rev-vdW-DF2 run on Bi4O3Te3 (R3m, no. 160) finished: volume of the unit cell (hexagonal axes, 30 atoms) = 729.4 Å³
DFT (LDA) run on GaAsSiS (P3m1, no. 156) finished: volume of the unit cell = 85.95 Å³, number of formula units Z = 1
DFT (r2SCAN) run on PrRuAl4 (Pmma, no. 51) finished: volume of the unit cell (12 atoms) = 227.0 Å³
r2SCAN+rVV10 run on NaZr2Cl6F2 (Immm) finished: volume of the unit cell = 515.0 Å³, number of formula units Z = 2